Calculated properties

Within DFT (r2SCAN), In₂Pd₄Ba in I4/mcm is found to have an electronic DOS at the Fermi energy of 0.50 per eV per atom.
perovskite NaSbO3 in Pnma was studied in DFT (r2SCAN), where its single-axis rms displacement u_rms (Na, 298 K) equals 0.098 angstrom, its single-axis rms displacement u_rms (Sb, 298 K) equals 0.048 angstrom and its single-axis rms displacement u_rms (O, 298 K) equals 0.080 angstrom.
PtZnF₆ in P-31c was studied in r²SCAN + SOC, where its VB spin splitting equals 0.00 meV, its VB spin-splitting coefficient α equals 0.00 eV Å, its energy separation of the spin-split conduction bands equals 0.00 meV and its spin-splitting parameter α of the conduction band equals 0.00 eV Å.
Within LAK, HfTi2PdNi3As4 in Pm (remark: doubtful: it includes the strain energy of another functional's geometry) is found to have a formation energy of -0.67 eV per atom.